compound & symmetry & system & functional & remark & result \\
\hline
magnesium cadmium oxide MgCdO$_{2}$ & R$\bar{3}$m, rhombohedral & F in an interstitial position ($\mathrm{F_{i}}$) & r2SCAN & with the framework broken & E$_{bind}$ (single F interstitial) -0.84 eV \\
Mg$_{2}$STe & R3m, rhombohedral & - & revTPSS & - & average volume per atom 28 A^3/atom \\
Nb$_{2}$WFe intermetallic & P4/mmm, tetragonal & - & r2SCAN & - & absorption cross section per unit volume of a small sphere in water from 400 to 700 nm 10 μm²/μm³; absorption cross section per unit volume of a small sphere in water from 700 to 1350 nm 4.4 μm²/μm³ \\
cesium zirconium arsenide CsZr$_{2}$As$_{3}$ & R$\bar{3}$m, rhombohedral & - & r2SCAN & - & ΔE$_{f}$ -0.9 eV atom⁻¹ \\